Crystal & Space group & Method & Mass per unit volume [g/cm3] & Decomposition energy ΔE$_{d}$ (compound minus competing phases) [meV/atom] & DOS(E$_{F}$) [per eV per atom] \\
\hline
ErSiO & P$\bar{3}$m1, #164 & r²SCAN+rVV10 & 6.94 & 272 & 0.19 \\